Calculated properties

- BiSbO4 in I4_1/a, tetragonal: DFT (LDA) unit cell volume 315.0 Å³, number of atoms in the cell 24
- Ta3TiV2Cu2 in Pmm2: DFT (PBEsol) unit cell volume 119.2 Å³, number of formula units Z 1, volume per atom 14.90 Å³
- CNCl3 in Pnma, orthorhombic: r2SCAN+rVV10 unit cell volume 470.4 Å³, number of atoms in the cell 20
- Zn2Cu4Y in I4/mmm, tetragonal: DFT (PBEsol) unit cell volume 198.2 Å³, number of atoms in the cell 14